DFT results

crystal; space group; functional; energy above the ground-state hull [meV/atom]; cohesive energy [eV per atom]; N(EF) [per eV per atom]; bare Sommerfeld coefficient [mJ/(mol K²)]; mass per unit volume [g/cc]; SOC-corrected formation energy [eV per atom]
orthorhombic Mo₄TaHf; Cmmm; DFT (r2SCAN); 33; 6.28; 0.48; 6.78; 12.29; -0.145